Simulation summary

According to r²SCAN+rVV10 shifted to the HSE06 gap, UAgBr5 (C2/c) has a zero-frequency electronic refractive index of 1.95, an electronic part of the relative permittivity (ε_el) of 3.79, an index of refraction at 589 nm of 2.00, a long-wavelength birefringence of 0.114, a birefringence at 589 nm of 0.123 and a ν_d of 22.

At the r²SCAN+U+rVV10 shifted to the HSE06 gap level, VKCl3 (P63/mmc) shows a zero-frequency electronic refractive index of 1.75, an electronic part of the relative permittivity (ε_el) of 3.05, an index of refraction at 589 nm of 1.77, a long-wavelength birefringence of 0.063, a birefringence at 589 nm of 0.073 and a ν_d of 39.

According to r²SCAN+rVV10 shifted to the HSE06 gap, Na2KRbBr4 (P2/m) has a zero-frequency electronic refractive index of 1.65, an electronic part of the relative permittivity (ε_el) of 2.73, an index of refraction at 589 nm of 1.68, a long-wavelength birefringence of 0.005, a birefringence at 589 nm of 0.006 and a ν_d of 37.

At the r²SCAN shifted to the HSE06 gap level, K2PuSi2O6 (R-3m) shows a zero-frequency electronic refractive index of 1.83, an electronic part of the relative permittivity (ε_el) of 3.35, an index of refraction at 589 nm of 1.91, a long-wavelength birefringence of 0.014, a birefringence at 589 nm of 0.025 and a ν_d of 11.

At the r²SCAN shifted to the HSE06 gap level, Dy3Se4O12F (P63mc) shows a zero-frequency electronic refractive index of 1.78, an electronic part of the relative permittivity (ε_el) of 3.15, an index of refraction at 589 nm of 1.80, a long-wavelength birefringence of 0.005, a birefringence at 589 nm of 0.007 and a ν_d of 44.

At the r²SCAN+U shifted to the HSE06 gap level, LiMnF5 (Pmmn) shows a zero-frequency electronic refractive index of 1.59, an electronic part of the relative permittivity (ε_el) of 2.54, an index of refraction at 589 nm of 1.62, a long-wavelength birefringence of 0.096, a birefringence at 589 nm of 0.101 and a ν_d of 28.

According to r²SCAN+rVV10 shifted to the HSE06 gap, Na6AtBr5 (C2/m) has a zero-frequency electronic refractive index of 1.75, an electronic part of the relative permittivity (ε_el) of 3.06, an index of refraction at 589 nm of 1.78, a long-wavelength birefringence of 0.000, a birefringence at 589 nm of 0.000 and a ν_d of 30.

According to r²SCAN shifted to the HSE06 gap, NpNaK2F6 (P21/c) has a zero-frequency electronic refractive index of 1.46, an electronic part of the relative permittivity (ε_el) of 2.15, an index of refraction at 589 nm of 1.48, a long-wavelength birefringence of 0.019, a birefringence at 589 nm of 0.024 and a ν_d of 43.

According to r²SCAN+rVV10 shifted to the HSE06 gap, C15H19ClN2Pd (P-1) has a zero-frequency electronic refractive index of 1.79, an electronic part of the relative permittivity (ε_el) of 3.20, an index of refraction at 589 nm of 1.83, a long-wavelength birefringence of 0.182, a birefringence at 589 nm of 0.202 and a ν_d of 24.

At the r²SCAN+rVV10 shifted to the HSE06 gap level, SnBiTlS3 (P21/m) shows a zero-frequency electronic refractive index of 3.57, an electronic part of the relative permittivity (ε_el) of 12.7, an index of refraction at 589 nm of 4.63, a long-wavelength birefringence of 0.218, a birefringence at 589 nm of 0.544 and a direct absorption edge (α = 1 μm⁻¹) of 1.53 eV.

According to r²SCAN+U shifted to the HSE06 gap, MnFrAtO6 (P312) has a zero-frequency electronic refractive index of 2.05, an electronic part of the relative permittivity (ε_el) of 4.22, an index of refraction at 589 nm of 2.18, a long-wavelength birefringence of 0.193, a birefringence at 589 nm of 0.256 and a direct absorption edge (α = 1 μm⁻¹) of 2.81 eV.

At the r²SCAN+rVV10 shifted to the HSE06 gap level, tungsten oxytetrabromide (I4) shows a zero-frequency electronic refractive index of 2.65, an electronic part of the relative permittivity (ε_el) of 7.03, an index of refraction at 589 nm of 3.56, a long-wavelength birefringence of 0.499, a birefringence at 589 nm of 1.302 and a direct absorption edge (α = 1 μm⁻¹) of 1.81 eV.

At the r²SCAN shifted to the HSE06 gap level, RbBaSiO4H (P21) shows a zero-frequency electronic refractive index of 1.64, an electronic part of the relative permittivity (ε_el) of 2.68, an index of refraction at 589 nm of 1.65, a long-wavelength birefringence of 0.010, a birefringence at 589 nm of 0.010 and a ν_d of 60.

According to r²SCAN+rVV10 shifted to the HSE06 gap, Li3DyHo2Te6 (C2/m) has a zero-frequency electronic refractive index of 2.77, an electronic part of the relative permittivity (ε_el) of 7.65, an index of refraction at 589 nm of 3.14, a long-wavelength birefringence of 0.135, a birefringence at 589 nm of 0.264 and a direct absorption edge (α = 1 μm⁻¹) of 2.84 eV.

At the r²SCAN+rVV10 shifted to the HSE06 gap level, osmium oxide pentafluoride (Pnma) shows a zero-frequency electronic refractive index of 1.89, an electronic part of the relative permittivity (ε_el) of 3.56, an index of refraction at 589 nm of 1.96, a long-wavelength birefringence of 0.173, a birefringence at 589 nm of 0.187 and a ν_d of 14.

According to r²SCAN+U shifted to the HSE06 gap, CsKUF6 (P312) has a zero-frequency electronic refractive index of 1.41, an electronic part of the relative permittivity (ε_el) of 1.97, an index of refraction at 589 nm of 1.41, a long-wavelength birefringence of 0.016, a birefringence at 589 nm of 0.017 and a ν_d of 71.